Crystal  Space group  Method  Remark  Result
tetragonal intermetallic Mn$_{2}$NiIn$_{3}$  #123  GGA-PBEsol  -  volumetric mass density 8.855 g/cc; mean distance to the closest neighbouring atom 2.746 Å; a-axis lattice constant 3.001 Å; c 10.68 Å; average In-site bond length (12 nearest neighbors) 2.848 Å
tetragonal yttrium thorium manganese germanide (YThMn$_{4}$Ge$_{4}$)  #123  r²SCAN  -  volumetric mass density 7.47 g/cc; decomposition energy (negative if stable) 0 meV per atom; E$_{coh}$ per atom 4.44 eV/atom; DOS at the Fermi level 0.40 per eV per atom
orthorhombic barium tantalum oxide (Ba$_{3}$Ta$_{2}$O$_{7}$)  #65  r²SCAN+rVV10  elastically unstable  volumetric mass density 6.70 g/cc
ZnScVO4  C2/m  r²SCAN+U  -  volumetric mass density 4.76 g/cc
tetragonal intermetallic TiV$_{3}$  #129  r²SCAN  -  volumetric mass density 5.66 g/cc; decomposition energy (negative if stable) 25 meV per atom; E$_{coh}$ per atom 4.66 eV/atom; DOS at the Fermi level 1.22 per eV per atom
hexagonal scandium ruthenium boride (ScRu$_{3}$B$_{2}$)  #191  r²SCAN  -  volumetric mass density 8.15 g/cc; decomposition energy (negative if stable) 150 meV per atom; E$_{coh}$ per atom 6.36 eV/atom; DOS at the Fermi level 0.57 per eV per atom
ZnHg3Se2Te2  Cmm2  r²SCAN  -  volumetric mass density 7.308 g/cc; mean distance to the closest neighbouring atom 2.616 Å; a-axis lattice constant 8.836 Å; length of lattice vector b 8.916 Å; c 6.231 Å; average Zn-site bond length (4 nearest neighbors) 2.572 Å
KCu3Co4Mn2O12  P321  r²SCAN+U  -  volumetric mass density 5.05 g/cc; decomposition energy (negative if stable) 19 meV per atom
orthorhombic intermetallic Zr$_{4}$V$_{4}$Ni$_{3}$Ru  #38  r²SCAN  -  volumetric mass density 7.53 g/cc; decomposition energy (negative if stable) 60 meV per atom; E$_{coh}$ per atom 5.44 eV/atom; DOS at the Fermi level 0.78 per eV per atom
tetragonal intermetallic La$_{3}$ZnCd$_{2}$  #123  GGA-PBEsol  -  volumetric mass density 7.120 g/cc; mean distance to the closest neighbouring atom 3.261 Å; a-axis lattice constant 3.785 Å; c 11.51 Å; average Cd-site bond length (14 nearest neighbors) 3.553 Å
hexagonal zirconium telluride (ZrTe)  #187  r²SCAN  -  volumetric mass density 7.46 g/cc; decomposition energy (negative if stable) -24 meV per atom; DOS at the Fermi level 0.13 per eV per atom
amorphous Fe56Nb19P15Zr10  -  r²SCAN  a learned potential made the glass  gravimetric density 7.336 g/cc; mean coordination number ⟨r⟩ 12.0; average bond length 2.709 Å; formation energy per atom (E$_{form}$) -0.175 eV/atom
monoclinic BiFO$_{6}$P$_{2}$  #14  r²SCAN+rVV10  -  volumetric mass density 4.97 g/cc; decomposition energy (negative if stable) 14 meV per atom; E$_{coh}$ per atom 5.02 eV/atom
rhombohedral Li$_{2}$MgN$_{7}$Y$_{2}$Zr$_{3}$  #160  r²SCAN  -  volumetric mass density 5.48 g/cc; decomposition energy (negative if stable) 26 meV per atom; E$_{coh}$ per atom 5.88 eV/atom; DOS at the Fermi level 0.12 per eV per atom
orthorhombic intermetallic CrIr$_{2}$  #63  r²SCAN  -  volumetric mass density 17.69 g/cc; E$_{coh}$ per atom 6.08 eV/atom; DOS at the Fermi level 0.385 per eV per atom
trigonal calcium gallium silicide (CaGa$_{2}$Si$_{2}$)  #164  r²SCAN  -  volumetric mass density 3.744 g/cc; a-axis lattice constant 4.120 Å; c 7.113 Å; average Ca-site bond length (12 nearest neighbors) 3.267 Å